Simulation summary

Within PBE+D3(BJ), a 2D sheet of Sb₂SeTe₂ (R3m, #160) (1 layer) is found to have a cleavage energy of 0.48 J/m².

A 2D sheet of ordered GaTe₀.₅Se₀.₅ (R3m, #160) (1 layer) was studied in PET-MAD-S 1.6+D3(BJ) (machine-learned potential), where its cleavage energy equals 0.29 J/m².

Within PBE+D3(BJ), a 2D sheet of HfSSe (P3m1, #156) (3 layers) is found to have a cleavage energy of 0.44 J/m².

Within DFT (LDA), a sheet of TaSnS4 (P2/m) (2 layers) is found to have a cleavage energy of 0.33 J/m².

Within rev-vdW-DF2, a sheet of GaAlO3 (R3m) (2 layers) is found to have a cleavage energy of 0.91 J/m².

Within PBE+D3(BJ), a sheet of 1T-TiSe2 (P-3m1) (2 layers) is found to have a cleavage energy of 0.60 J/m².

A 2D sheet of ordered W₀.₅Mo₀.₅Te₂ (Pm, #6) (1 layer) was studied in vdW-DF, where its cleavage energy equals 0.28 J/m².

A 2D sheet of ZnSnSe₂ (R3m, #160) (2 layers) was studied in PBEsol+D3, where its cleavage energy equals 0.61 J/m².

Within PBE+D3(BJ), a 2D sheet of 2H-tantalum(IV) sulfide (P6₃/mmc, #194) (5 layers) is found to have a cleavage energy of 0.55 J/m².

A 2D sheet of graphite (carbon) (P6₃/mmc, #194) (5 layers) was studied in DFT (LDA), where its cleavage energy equals 0.19 J/m².

A 2D sheet of ordered Sn₀.₅Ge₀.₅Se (Pmc2₁, #26) (1 layer) was studied in rev-vdW-DF2, where its cleavage energy equals 0.51 J/m².

Within DFT (LDA), a 2D sheet of γ-indium monoselenide (R3m, #160) (3 layers) is found to have a cleavage energy of 0.17 J/m².

Within rVV10, a 2D sheet of GeGaSbTe₄ (R3m, #160) (2 layers) is found to have a cleavage energy of 0.53 J/m².

Within r²SCAN+rVV10, a sheet of 1T-SnSe2 (P-3m1) (2 layers) is found to have a cleavage energy of 0.28 J/m².

A sheet of 3R-WS2 (R3m) (3 layers) was studied in DFT (LDA), where its cleavage energy equals 0.30 J/m².

A 2D sheet of 4H-tin(IV) sulfide (4 layers) was studied in PET-MAD-S 1.6+D3(BJ) (machine-learned potential), where its cleavage energy equals 0.31 J/m².

A sheet of PbBrI (P3m1) (2 layers) was studied in rev-vdW-DF2, where its cleavage energy equals 0.19 J/m².

A 2D sheet of ordered In₀.₅Ga₀.₅Se (R3m, #160) (2 layers) was studied in PBE+D3(BJ), where its cleavage energy equals 0.32 J/m².

A 2D sheet of ZrSSe (P3̄m1, #164) (2 layers) was studied in PBE+D3(BJ), where its cleavage energy equals 0.48 J/m².

Within DFT (LDA), a sheet of MoSSe (P63mc) (2 layers) is found to have a cleavage energy of 0.26 J/m².

A 2D sheet of ordered GaSe₀.₅S₀.₅ (P3m1, #156) (2 layers) was studied in PBE+D3(BJ), where its cleavage energy equals 0.32 J/m².

A 2D sheet of SnSSe (Cm, #8) (1 layer) was studied in PBE+D3(BJ), where its cleavage energy equals 0.35 J/m².

A sheet of BiSbS3 (C2/m) (1 layer) was studied in DFT (LDA), where its cleavage energy equals 0.39 J/m².

Within rev-vdW-DF2, a 2D sheet of lead(II) selenide (PbSe) (Cmcm, #63) (4 layers) is found to have a cleavage energy of 0.43 J/m².

A 2D sheet of ordered Zn₀.₇₅Cd₀.₂₅Cl₂ (R3̄m, #166) (2 layers) was studied in PET-OMat-S+D3(BJ) (machine-learned potential), where its cleavage energy equals 0.21 J/m².

Within PBE+D3(BJ), a 2D sheet of WSSe (P3̄m1, #164) (4 layers) is found to have a cleavage energy of 0.62 J/m².

A sheet of W2MoS3Se3 (Cm) (2 layers) was studied in PET-OMAD-S+D3(BJ) (machine-learned potential), where its cleavage energy equals 0.91 J/m².

A 2D sheet of ordered InSe₀.₅S₀.₅ (P3̄m1, #164) (1 layer) was studied in PBE+D3(BJ), where its cleavage energy equals 0.30 J/m².

A sheet of HfS3 (P21/m) (2 layers) was studied in PBE+D3(BJ), where its cleavage energy equals 0.41 J/m².

Within PBE+D3(BJ), a 2D sheet of InSbSe₃ (R3m, #160) (2 layers) is found to have a cleavage energy of 0.41 J/m².

Within PBE+D3(BJ), a sheet of WAsBr (Pm) (2 layers) is found to have a cleavage energy of 0.68 J/m².

A 2D sheet of 2H-gallium(II) sulfide (3 layers) was studied in PBE+D3, where its cleavage energy equals 0.26 J/m².